## triclinic NaGe2H3O5 [P1]
r2SCAN meta-GGA results
unit cell volume: 148.5 Å³
number of formula units Z: 1

## NiAs-type AlP [P63/mmc]
GFN1-xTB (tight binding) results
unit cell volume: 70.22 Å³
number of atoms in the cell: 4